Computed values

| formula | space group | theory | V/N [A^3/atom] |
|---|---|---|---|
| Na3Li3CrBr8 | C2/m | r2SCAN+U+rVV10 | 24.0 |